compound  symmetry  method  remark  result
B2 AlPd  -  DFT-r2SCAN  -  unit-cell volume 28.42 Å³; number of formula units Z 1
FeBiLaScO6  R3  DFT-PBEsol  -  volume of the unit cell (hexagonal axes) 383.3 Å³; number of atoms in the cell 30
SnONH  Pnma  HSE06+D3  -  unit cell volume (16 atoms) 160.8 Å³; volume per atom 10.05 Å³
Mn2Dy3B3C3  P63/m  DFT-PBE  -  cell volume V (Z = 2) 291.7 Å³
Hg5S2Se3  Cm  DFT-r2SCAN  -  unit cell volume 564.4 Å³; number of formula units Z 2
Y2TaS5 (yttrium tantalum sulfide)  P21/m  r2SCAN+rVV10  -  unit cell volume 655.0 Å³; number of atoms in the cell 32
Cl  Cmce  optB88-vdW  doubtful: it relaxed to a cell whose proportions differ from the given one's by over 8%  conventional cell volume 211.0 Å³; number of atoms in the cell 8; volume per atom 26.38 Å³
Nd2CuS4 (neodymium copper sulfide)  I4/mmm  SevenNet-0 (machine-learned potential)  -  unit cell volume (Z = 2) 297.9 Å³; volume per atom 21.28 Å³